RbSbTe2 (R-3m), temperature: 300 by self-consistent phonons (a learned potential corrected by PBEsol, on DFT's structure as the potential relaxed it when warm) => phonon free energy F_ph (300 K, SCPH, PBEsol-corrected machine-learning force field) -78.1 meV atom⁻¹, SCPH phonon entropy at 300 K using a machine-learned potential corrected to PBEsol 200.8 J/(mol K), dynamical stabilization temperature (SCPH, PBEsol-corrected potential) 0.0 K
BaSn4Te5 (I4/m), temperature: 300 by self-consistent phonons (a learned potential corrected by PBEsol, on DFT's structure as the potential relaxed it when warm) => phonon free energy F_ph (300 K, SCPH, PBEsol-corrected machine-learning force field) -84.0 meV atom⁻¹, SCPH phonon entropy at 300 K using a machine-learned potential corrected to PBEsol 521 J/(mol K)